First-principles data

[HSE06] triclinic hexavanadium tridecaoxide (V6O13) (P-1): net moment per formula unit = 0.00 μB
[r²SCAN] tetragonal Hf4TiZn (P4/mmm): net moment m per formula unit = 0.00 μB
[LDA] NbCrAl (Amm2): net moment = 0.00 μB/formula unit
[r²SCAN+rVV10] rhombohedral BaMgTe2 (R-3m): net moment m per formula unit = 0.00 μB
[PBEsol] rutile MoO2 (P42/mnm): magnetic moment = 1.88 μB per formula unit
[r²SCAN] tetragonal TiGa2Sn2 (P4/mmm): net magnetic moment = 0.00 μB per formula unit
[LDA] Mn2IrGe (F-43m) (remark: another spin order may be lower): total magnetic moment = 3.00 μB/formula unit
[PBEsol] orthorhombic Fe2RhPd3Ni2 (Pmmm) (remark: another spin order may be lower): magnetic moment per formula unit = 9.35 μB
[r²SCAN+rVV10] rhombohedral InSnI3 (R3c): net magnetic moment = 0.00 μB per formula unit
[HSE06] hexagonal quicklime (CaO) (P6_3/mmc): net magnetic moment = 0.00 μB/formula unit
[PW91] hexagonal dimanganese phosphide (Mn2P) (P-62m): total magnetic moment per formula unit = 3.61 μB
[r²SCAN] Na3TlF6 (R3): total spin moment = 0.00 μB per formula unit
[HSE06] monoclinic YAgZrF8 (C2/c): total spin moment per formula unit = 0.00 μB
[r²SCAN] orthorhombic MnCo2Ga4 (Cmmm): net moment = 0.00 μB/formula unit
[LDA] orthorhombic Cr5Pb (Cmmm) (remark: doubtful; another spin order may be lower): total magnetic moment = 1.97 μB per formula unit
[LDA] tetragonal Sc2FeCo (P4/mmm): magnetic moment = 0.44 μB per formula unit